DFT results

Calculations on cubic MgAgAs (magnesium silver arsenide) [F-43m, cubic] with r2SCAN meta-GGA yield a ΔEf of -0.26 eV per atom.

With PET-OMAD-S (machine-learned potential), we obtain for MoSi2-type Au2Al [I4/mmm, tetragonal] ((110) in-plane biaxial strain of +3%) an average volume per atom of 16.4 Å³ per atom.

Calculations on monoclinic BaSi2TeO8 [C2/m, monoclinic] with HSE06 hybrid DFT yield a theoretical lowest direct bandgap of 4.65 eV, a theoretical band gap including spin-orbit coupling of 4.49 eV and a theoretical min. direct gap (incl. SOC) of 4.65 eV.

Calculations on amorphous Ge23In17Se60 with r2SCAN+rVV10 (remark: a learned potential made the glass) yield a density of 4.90 g/cm3.

Calculations on the DyCrO4 zircon (100) surface (outermost layer O, subsurface DyCrO2) with r2SCAN meta-GGA (remark: 4f moments left out) yield a magnetization integrated within the sphere around each topmost Cr atom of 0.64 μB.

With r2SCAN+rVV10, we obtain for tetragonal copper zinc germanium selenide (101) with a tetragonal Zr2Ni (101) overlayer a closest atomic contact across the interface of 2.29 angstrom and an interface dipole Δ of -1.25 eV.

With r2SCAN meta-GGA, we obtain for trigonal Sr3ZrTi2O9 (strontium zirconium titanium oxide) [P-3m1, trigonal] an electron density-of-states effective mass of 2.4 m₀, a conduction-band effective DOS at room temperature of 9.1e+19 cm⁻³, an energy separation to the next conduction band of 0.00 eV, a valence-band hole effective mass of 1.9 m₀, a m*_DOS,h of 4.9 m₀ and an effective valence band density of states (300 K) of 2.8e+20 cm⁻³.

With r2SCAN meta-GGA, we obtain for monoclinic Cu2SiS3 [Cc] (+2.4% uniaxial strain along [001]) (remark: without LO-TO splitting) a highest optical phonon frequency at Γ of 550 cm-1.

With HSE06 hybrid DFT, we obtain for antisite Al on the Hg sublattice (Al_Hg) in defect chalcopyrite HgAl2Se4 (remark: further charges may be stable) a (0/+) defect level above the top of the valence band of 2.39 eV and a (0/+) defect level below the bottom of the conduction band of 0.02 eV.

With r2SCAN+rVV10, we obtain for rhombohedral HgZnTe2 (mercury zinc telluride) [R3m, rhombohedral] a main component Vzz of the EFG tensor at Zn of -0.40 ×10²¹ V/m², a η of the EFG at Zn of 0.00, an absolute value of the nuclear quadrupole coupling constant of zinc of 1.18 MHz and a highest NQR transition frequency for Zn of 0.353 MHz.

With r2SCAN meta-GGA, we obtain for rhombohedral CaAl2Sb2O7 [R32, rhombohedral] an E(VB) − E(VB−1) of 0.69 eV.

Calculations on orthorhombic Cd3Te2S [Cmc21, orthorhombic] (temperature: 300) with Boltzmann equation in the hybrid HSE06 yield an average lattice thermal conductivity at room temperature from the Boltzmann transport equation (HSE06) of 4.28 W/mK, a HSE06 Boltzmann-transport lattice thermal conductivity κl along the poorest-conducting direction at room temperature of 4.03 W/mK, a lattice thermal conductivity anisotropy ratio κ_max/κ_min at room temperature (BTE, HSE06) of 1.16, an average phonon linewidth as a percentage of frequency at room temperature from a BTE calculation at the HSE06 level of 1.59 % and a wave-like tunneling fraction of κL at room temperature from the Boltzmann transport equation with HSE06 of 1.90 %.

Calculations on monoclinic Li2Ni(CO3)2 [P21/c, monoclinic] with r2SCAN+U yield an effective valence band density of states (300 K) of 2.2e+20 cm⁻³, an energy separation to the next valence band of the same spin of 0.00 eV and an energy separation between the spin-up and spin-down valence-band maxima of 0.76 eV.

Calculations on tetragonal MnPd4Au4 intermetallic [I4/mmm, tetragonal] with r2SCAN meta-GGA yield an average volume per atom of 16.0 Å³ per atom.

With r2SCAN+rVV10, we obtain for tetragonal ZrInSb (zirconium indium antimonide) [P4/nmm, tetragonal] an unscreened Drude ħω_p of 4.08 eV, a smallest principal Drude plasma energy ħω_p of 3.36 eV, a lowest volume plasmon energy Ep of 14.72 eV, a Q_LSP (−ε′/ε″) at 633 nm of 0.06, a solar absorptance of an opaque sample of 41 % and a visible light transmission (VLT) through a 10 nm film of 17 %.

Calculations on orthorhombic RbCuZnF6 (rubidium copper zinc fluoride) [Imma, orthorhombic] with r2SCAN meta-GGA yield an energy above the ground-state hull of 0.0 meV/atom, a cohesive energy of 3.61 eV per atom and a density of 4.15 g/cm3.

Calculations on monoclinic Ag2Zn3Al intermetallic [C2/c, monoclinic] with r2SCAN meta-GGA yield an unscreened Drude ħω_p of 7.30 eV, a smallest principal Drude plasma energy ħω_p of 6.84 eV, a lowest volume plasmon energy Ep of 11.26 eV, a Q_LSP (−ε′/ε″) at 633 nm of 1.4, a solar absorptance of an opaque sample of 19 % and a visible light transmission (VLT) through a 10 nm film of 19 %.

Calculations on monoclinic CsPrSiTe4 [P21/m, monoclinic] with r2SCAN+rVV10 shifted to the HSE06 gap yield a long-wavelength limit of the optical refractive index n∞ of 2.60, an ε∞ of 6.77, a RI at 589 nm of 2.96, an optical birefringence (λ → ∞) of 0.165, a birefringence (λ = 589 nm) of 0.360 and a lowest photon energy with direct absorption coefficient α_dir ≥ 1 μm⁻¹ of 2.19 eV.

With r2SCAN+U, we obtain for tetragonal Rb2CoV2O7 (rubidium cobalt vanadium oxide) [P-421m, tetragonal] an absolute value of the nuclear quadrupole coupling constant of cobalt of 62.1 MHz, a highest NQR transition frequency for Co of 13.3 MHz, a main component Vzz of the EFG tensor at V of 3.45 ×10²¹ V/m², a η of the EFG at V of 0.53, an absolute value of the nuclear quadrupole coupling constant of vanadium of 4.34 MHz and a highest NQR transition frequency for V of 0.902 MHz.

With HSE06 hybrid DFT, we obtain for rhombohedral PbZn(SeO4)2 [R-3, rhombohedral] a theoretical band gap Eg of 5.13 eV.

With r2SCAN meta-GGA, we obtain for tetragonal SnGeO4 [I-4m2, tetragonal] ((001) in-plane biaxial strain of +1%) a unit-cell edge length a of 3.902 angstrom, a lattice parameter c of 9.586 angstrom, a density of 5.809 g/cm3, a mean NN distance of 1.924 angstrom, a minimum first-shell coordination distance d_min of O of 1.856 angstrom and a first-shell O bond distance (max.) of 2.076 angstrom.

Calculations on monoclinic Ba2Ag2HfSe5 (barium silver hafnium selenide) [C2/m, monoclinic] with HSE06+SOC yield a Seebeck coefficient S of the undoped material at 600 K of -30 uV/K and a Seebeck coefficient S of the undoped material at 900 K of -78 uV/K.

Calculations on orthorhombic Mg4AuSn intermetallic [Pnma, orthorhombic] with r2SCAN meta-GGA yield a 5d-projected electron count per Au site in the occupied bands of 9.8, an Au 5d-band center vs. EF (occupied states) of -5.29 eV, a 5s-projected electron count per Sn site in the occupied bands of 1.8, a Sn 5s-band center vs. EF (occupied states) of -7.42 eV, a 5p-projected electron count per Sn site in the occupied bands of 4.0 and a Sn 5p-band center vs. EF (occupied states) of -2.63 eV.

With r2SCAN meta-GGA, we obtain for Sr2CeTa2N6 [I4/mmm] an energy above the ground-state hull of 0.0 meV/atom, a cohesive energy of 6.28 eV per atom, a density of 7.71 g/cm3 and a spin-orbit-corrected formation energy per atom of -1.534 eV per atom.